First-principles data

Task: estimate the PET-OMat-S (machine-learned potential) result for Al2GaInScN5 in Cm, No. 8.
Answer: conventional cell volume 252.1 Å³, number of formula units Z 2 and volume per atom 12.61 Å³

Q: What does HSE06 give for MgMn3Hg2Te6 in C2?
A: The conventional cell volume is 809.8 Å³ and the number of atoms in the cell is 24.

Q: What does HSE06 give for Ti3RhIr8 in P2/m?
A: The conventional cell volume (12 atoms) is 168.7 Å³.

Task: estimate the r²SCAN result for ZrNS in R-3m, No. 166.
Answer: conventional cell volume (hexagonal axes, 18 atoms) 286.4 Å³

Task: estimate the PBEsol result for MgHgF3 in Pm-3m.
Answer: conventional cell volume 63.56 Å³ and number of atoms in the cell 5

Q: What does PBEsol give for GeC in R3m?
A: The conventional cell volume (hexagonal axes) is 640.9 Å³ and the number of formula units Z is 27.

Q: What does PET-OMat-S (machine-learned potential) give for Cu10RuCo in Cm, No. 8?
A: The conventional cell volume (24 atoms) is 287.4 Å³.

Task: estimate the PBEsol+D3(BJ) result for B1 AlN.
Answer: conventional cell volume 65.30 Å³ and number of atoms in the cell 8

Task: estimate the PBEsol result for CdHgMg in I4mm, No. 107.
Answer: conventional cell volume 124.8 Å³, number of formula units Z 2 and volume per atom 20.80 Å³

Task: estimate the rev-vdW-DF2 result for Sn2Ag2Ca3P4 in P-3m1, No. 164.
Answer: conventional cell volume (11 atoms) 258.8 Å³ and volume per atom 23.53 Å³

Q: What does r²SCAN give for Hf2NbSb2 in P4/nmm?
A: The conventional cell volume is 217.6 Å³, the number of atoms in the cell is 10 and the volume per atom is 21.76 Å³.

Q: What does PBE+U give for V2NiK4O6 in C2/m, No. 12?
A: The conventional cell volume is 489.6 Å³ and the number of formula units Z is 2.

Q: What does HSE06+D3 give for Rh2Cl2I3Br in P1, No. 1?
A: The conventional cell volume is 233.5 Å³ and the number of formula units Z is 1.

Q: What does r2SCAN+U+rVV10 give for Mo3N2Cl11 in Pca2_1, No. 29?
A: The conventional cell volume is 1665 Å³ and the number of formula units Z is 4.

Task: estimate the r²SCAN result for Rh2Sm3Ge3 in Cmcm, No. 63.
Answer: conventional cell volume 672.3 Å³ and number of formula units Z 4

Q: What does r²SCAN give for Cs2Sr2(CO3)3 in I213?
A: The conventional cell volume (Z = 4) is 1018 Å³.

Q: What does r2SCAN+rVV10 give for AgB in R-3m?
A: The conventional cell volume (hexagonal axes) is 146.0 Å³, the number of atoms in the cell is 12 and the volume per atom is 12.17 Å³.

Task: estimate the r²SCAN result for YNa3Cl6 in Fm-3m, No. 225.
Answer: conventional cell volume 1155 Å³ and number of formula units Z 4

Task: estimate the r²SCAN result for ZrHf2O in Cc, No. 9.
Answer: conventional cell volume (16 atoms) 278.9 Å³

Q: What does r2SCAN+U give for MoNa2O4 in Fd-3m, No. 227?
A: The conventional cell volume (Z = 8) is 746.5 Å³.

Task: estimate the mBEEF result for Ca2RbCl5 in Immm, No. 71.
Answer: conventional cell volume (16 atoms) 452.2 Å³

Q: What does r2SCAN+D3(BJ)-ATM give for Ti2BiNaO6 in R3, No. 146?
A: The conventional cell volume (hexagonal axes) is 349.1 Å³, the number of formula units Z is 3 and the volume per atom is 11.64 Å³.

Q: What does PET-OMAD-S+D3(BJ) (machine-learned potential) give for GaIn4N5 in Imm2, No. 44?
A: The conventional cell volume (20 atoms) is 287.0 Å³.

Task: estimate the OFR2 result for InB4P2As3 in Imm2.
Answer: conventional cell volume (20 atoms) 298.8 Å³